{"compound": "Na4YNp3Se8", "space_group": "R-3m", "method": "r²SCAN+rVV10", "other spins edge below the valence band top [eV]": 1.69, "other spins edge above the conduction band bottom [eV]": 0.42}
{"compound": "Zn3Al2S6", "space_group": "R3", "method": "r²SCAN", "electronic permittivity": 4.91, "ionic permittivity": 3.05, "refractive index": 2.22, "birefringence": 0.022, "reflectance below the gap": 0.143, "electronic polarisability [Å³ per formula unit]": 30.8}
{"compound": "SrMoO4(001) on a BaWO4(001) substrate", "method": "r²SCAN+rVV10", "work of separation [J/m²]": 1.27, "shortest distance across [Å]": 2.56, "interface dipole [eV]": 0.35}
{"compound": "La3Ru2", "space_group": "R-3c", "method": "r²SCAN", "unscreened plasma energy of free electrons [eV]": 2.83, "least unscreened plasma energy over polarisations [eV]": 2.63, "lowest plasmon [eV]": 9.65, "sunlight absorbed by an opaque piece [%]": 45, "daylight through a 10 nm film [%]": 19, "width of hyperbolic range [eV]": 0.00}
{"compound": "Mg2Ge3O8", "space_group": "C2/m", "method": "r²SCAN+rVV10", "shear modulus [GPa]": 55, "Young's modulus [GPa]": 148}
{"compound": "SnCd3S2Se2", "space_group": "R3m", "method": "HISS", "remark": "doubtful", "computed band gap [eV]": 0.5}
{"compound": "In2VO5", "space_group": "Pna21", "system": "at 300 K", "method": "r²SCAN+U", "cubic forces at classical thermal displacements percent of harmonic": 16, "four phonon percent of heat carrying phonons scattering": 4, "tunnelling percent of conductivity": 13}
{"compound": "Ta6Mo5Pd", "space_group": "Immm", "method": "r²SCAN", "interband ε2 (0.5 eV)": 122, "interband ε2 (0.75 eV)": 71, "interband ε2 (1 eV)": 46, "interband ε2 (1.25 eV)": 43, "interband ε2 (1.5 eV)": 38, "interband ε2 (2 eV)": 29}
{"compound": "ZrOTe", "space_group": "P4/nmm", "system": "at 300 K", "method": "r²SCAN+rVV10", "median speed (heat carriers along the best direction) [km/s]": 2.4, "median lifetime (heat carriers along the best direction) [ps]": 16}
{"compound": "HfZrPtS6", "space_group": "P3m1", "method": "LDA", "mean electron effective mass [m_e]": 0.58}
{"compound": "Mg2Pd4Sn3", "space_group": "C2/m", "system": "119Sn Mössbauer spectrum", "method": "r²SCAN", "mean isomer shift against CaSnO3 or SnO2 [mm/s]": 1.67}
{"compound": "AgGaTeS", "space_group": "Cc", "method": "r²SCAN+rVV10", "energy above hull [meV/atom]": 27, "cohesive energy [eV/atom]": 3.38, "density [g/cm³]": 5.53, "formation energy with spin-orbit coupling [eV/atom]": -0.430}
{"compound": "In6AlAs6P", "space_group": "R3m", "method": "SOGGA", "volume [Å³/atom]": 27}
{"compound": "LaAu2InGa", "space_group": "P4/nmm", "method": "r²SCAN", "density [g/cm³]": 10.5}
{"compound": "SrZnOTe", "space_group": "Pnma", "method": "r²SCAN", "bulk modulus [GPa]": 52}
{"compound": "Sb2S3", "space_group": "C2/m", "system": "holes in the valence band", "method": "HSE06+SOC", "Seebeck coefficient at 900 K (doping 1e+18 per cm³) [μV/K]": 689, "Seebeck coefficient at 900 K (doping 1e+19 per cm³) [μV/K]": 492, "Seebeck coefficient at 900 K (doping 1e+20 per cm³) [μV/K]": 297, "Seebeck coefficient at 900 K (doping 1e+21 per cm³) [μV/K]": 127}
{"compound": "hcp Co", "space_group": "P63/mmc", "system": "As substituting for Co, 1 in 36", "method": "r²SCAN+rVV10", "remark": "doubtful", "net spin moment of the cell [μB]": 60.15}
{"compound": "Ca3La3Ni4", "space_group": "Amm2", "method": "r²SCAN", "elastic constant (C11) [GPa]": 60.3, "elastic constant (C12) [GPa]": 32.2, "elastic constant (C13) [GPa]": 34.0, "elastic constant (C22) [GPa]": 68.4, "elastic constant (C23) [GPa]": 25.8, "elastic constant (C33) [GPa]": 51.1}
{"compound": "Cd2ZnTe3", "space_group": "Cc", "method": "r²SCAN+SOC", "undoped carriers of each sign (600 K) [per cm³]": 2.2e+14, "undoped carriers of each sign (900 K) [per cm³]": 1.6e+16}
{"compound": "Li4FeZrO6", "space_group": "C2", "method": "r²SCAN+U shifted to the HSE06 gap", "refractive index at 589 nm (at 39° from c)": 0.94, "refractive index at 589 nm (along b)": 1.56, "refractive index at 589 nm (at 21° from a)": 2.40}
{"compound": "MgSn2O5", "space_group": "Cmcm", "method": "r²SCAN", "electron mass (along c) [m_e]": 0.30, "electron mass (along a) [m_e]": 0.30, "electron mass (along b) [m_e]": 0.32}
{"compound": "Ga2VMoO6", "space_group": "C2/c", "method": "r²SCAN+U shifted to the HSE06 gap", "computed onset above band gap [eV]": 0.08, "onset of direct absorption at 10 per μm [eV]": 2.75, "direct absorption at 589 nm [per μm]": 0.00, "efficiency of an ideal solar cell 0.5 μm thick by direct absorption [%]": 12.3}
{"compound": "Rb2PaF7", "space_group": "C2/c", "method": "r²SCAN", "highest polar longitudinal frequency [cm-1]": 541}
{"compound": "AgCO2", "space_group": "P21/c", "method": "r²SCAN", "mean on site force constant (Ag) [N/m]": 73, "mean on site force constant (C) [N/m]": 830, "mean on site force constant (O) [N/m]": 409}